{"compound": "hexagonal Sc10In3Te3", "space_group": "P-62m", "method": "r2SCAN", "Sc-3d N(EF) per eV per Sc atom": 0.67, "In-5s N(EF) per eV per In atom": 0.004, "In-5p N(EF) per eV per In atom": 0.13, "Te-5s N(EF) per eV per Te atom": 0.006, "Te-5p N(EF) per eV per Te atom": 0.034}
{"compound": "rhombohedral germanium telluride", "space_group": "R-3m", "system": "free-standing 2D crystal, 2-layer", "method": "r2SCAN+rVV10", "cleaving energy [J/m2]": 0.29}
{"compound": "rhombohedral tricalcium silicate", "space_group": "R3m", "method": "r2SCAN", "max. EO coefficient rij [pm/V]": 0.88, "max. electro-optic FOM (n³r) [pm/V]": 4.77, "max. EO figure of merit n³r/εr (εr parallel to the field) [pm/V]": 0.37}
{"compound": "rhombohedral Ba2CuZn", "space_group": "R3m", "method": "r2SCAN+D3(BJ)", "enthalpy of formation [eV atom⁻¹]": -0.07}
{"compound": "tetragonal NaBaSF", "space_group": "P4/nmm", "system": "+3.6% strain along [001], no Poisson relaxation", "method": "TM", "energy relative to the unstrained structure [meV/atom]": 5.117, "σ (uniaxial, tension positive) [GPa]": 2.251}
{"compound": "Ba2MnO3", "space_group": "C2/c", "method": "r2SCAN+U", "electron effective mass along a [m_e]": 0.97, "effective electron mass in the b direction [m_e]": 1.1, "electron effective mass perpendicular to the ab plane [m_e]": 13}
{"compound": "tetragonal La2MgO4", "space_group": "I4/mmm", "system": "free holes", "method": "HSE06+SOC", "300 K Seebeck coefficient when doped to 1e+18 carriers per cubic centimeter [uV/K]": 683, "300 K Seebeck coefficient when doped to 1e+19 carriers per cubic centimeter [uV/K]": 484, "300 K Seebeck coefficient when doped to 1e+20 carriers per cubic centimeter [uV/K]": 286, "300 K Seebeck coefficient when doped to 1e+21 carriers per cubic centimeter [uV/K]": 95}
{"compound": "orthorhombic Hf3Ti2In", "space_group": "Cmmm", "method": "PBEsol+DMFT", "largest screened d-shell local moment in the paramagnetic phase [Bohr magnetons]": 0.234, "maximum instantaneous local moment of a d shell [Bohr magnetons]": 1.651, "quasiparticle mass enhancement": 1.122}
{"compound": "monoclinic FeCo4Ga", "space_group": "C2/m", "system": "dilute Sc impurity", "method": "r2SCAN", "solution energy of Sc [eV]": -0.46, "solution energy of Sc at the solubility limit [eV]": 0.63, "lattice volume change per dissolved scandium atom [Å³]": 6.4}
{"compound": "Nb12RuSn3", "space_group": "Pmmm", "method": "r2SCAN", "4d-projected electron count per Nb site in the occupied bands": 4.3, "band center ε_4d − EF of occupied Nb states [eV]": -2.00, "4d-projected electron count per Ru site in the occupied bands": 7.1, "band center ε_4d − EF of occupied Ru states [eV]": -2.73, "5s-projected electron count per Sn site in the occupied bands": 1.2, "band center ε_5s − EF of occupied Sn states [eV]": -8.51}
{"compound": "TiNbS4", "space_group": "C2/m", "method": "r2SCAN+rVV10", "C44 [GPa]": 60.8, "C55 [GPa]": 38.8, "C66 [GPa]": 21.8, "C15 [GPa]": -10.1, "C25 [GPa]": -5.8, "C35 [GPa]": -41.6}
{"compound": "monoclinic Ba2NdMoO6", "space_group": "C2/m", "method": "r2SCAN+U shifted to the HSE06 gap", "remark": "4f levels left out", "computed absorption onset relative to the band gap [eV]": 1.80, "direct absorption onset at α = 10 μm⁻¹ [eV]": 3.10, "direct absorption coefficient at 589 nm [per μm]": 0.60, "theoretical maximum power conversion efficiency of a 0.5 μm thick solar cell from direct absorption [%]": 13.1}
{"compound": "Ti3NbC2", "space_group": "R-3m", "system": "interstitial Cl", "method": "r2SCAN", "binding energy of a single interstitial Cl atom [eV]": 1.51, "effective volume of one added chlorine atom [Å³]": 13.5, "net cell magnetic moment change ΔM for one added Cl atom [Bohr magnetons]": 0.00}
{"compound": "Fm-3m Al(111) on P-3m1 SrZn2P2(0001), fit 4", "method": "r2SCAN+rVV10", "smallest cross-interface atomic separation [Å]": 2.57, "interfacial dipole energy [eV]": -0.0746}
{"compound": "B8 aluminum arsenide", "method": "PBEsol", "bulk elastic modulus [GPa]": 90, "measured": "bulk modulus 73 GPa (NiAs type, high-pressure phase, extrapolated to zero pressure, EDXD)"}
{"compound": "triclinic C9H11N3O2S", "space_group": "P-1", "method": "r2SCAN+rVV10", "enthalpy of formation [eV atom⁻¹]": -0.17}
{"compound": "tetragonal TiRh2Ni", "space_group": "P4/mmm", "system": "substitutional Pd on the Ni site, 1 out of 8", "method": "HSE06", "substitution energy E_sub [eV]": -0.18}
{"compound": "Cu2HgSiTe3S", "space_group": "Cm", "system": "holes", "method": "HSE06+SOC", "(S²σ/τ)_max at T = 300 K [×10¹⁰ W/(m K² s)]": 7.6, "(S²σ/τ)_max at T = 600 K [×10¹⁰ W/(m K² s)]": 27, "(S²σ/τ)_max at T = 900 K [×10¹⁰ W/(m K² s)]": 48}
{"compound": "monoclinic Sr2PaNpO6", "space_group": "P21/c", "method": "r2SCAN+U", "energy above the hull (EAH) [meV/atom]": 2, "volumetric mass density [g/cc]": 7.52}
{"compound": "tetragonal Sr2YFe3O8", "space_group": "P4/mmm", "system": "at T = 300 K", "method": "r2SCAN+U", "lattice thermal conductivity (kL) [W/m·K]": 4.5, "κL (isotopically pure) [W/m·K]": 4.5, "κ_lat (grain size 100 nm) [W/m·K]": 3.4, "phonon thermal diffusivity [mm²/s]": 1.7, "CV per unit volume [MJ/(m³ K)]": 2.69, "heat-capacity-weighted relative anharmonic linewidth (% of phonon frequency)": 4.1}
{"compound": "monoclinic Fe2Si2O7", "space_group": "P21/c", "method": "r2SCAN+U shifted to the HSE06 gap", "b-axis refractive index at 589 nm": 1.69, "refractive index along the c axis at 589 nm": 1.70, "refractive index at 589 nm normal to the bc plane": 1.73}
{"compound": "tetragonal BaLa2Zn", "space_group": "P4/mmm", "method": "r2SCAN", "La NQCC (absolute value) [MHz]": 44.8, "frequency of the uppermost La NQR line [MHz]": 9.60}
{"compound": "orthorhombic La3AgO", "space_group": "Cmcm", "method": "r2SCAN", "atomic volume [Å³ per atom]": 25.8}
{"compound": "orthorhombic MgH4S2I2", "space_group": "Cmm2", "method": "r2SCAN+rVV10", "average Mg vibrational frequency ωav [cm⁻¹]": 207, "average H vibrational frequency ωav [cm⁻¹]": 1203, "average S vibrational frequency ωav [cm⁻¹]": 185, "average I vibrational frequency ωav [cm⁻¹]": 69}